DFT results

Crystal	Space group	Method	Conventional cell volume (24 atoms) [Å³]
trigonal PrNdF6	P321	DFT-r2SCAN	312.0